DFT results

Sr$_4$MnFe$_3$O$_{12}$ (No. 229) by r2SCAN+U => Sr 4d PDOS at E$_F$ (states/eV/Sr atom) 0.005, Mn 3d PDOS at E$_F$ (states/eV/Mn atom) 0.084, Fe 3d PDOS at E$_F$ (states/eV/Fe atom) 0.11, O 2p PDOS at E$_F$ (states/eV/O atom) 0.22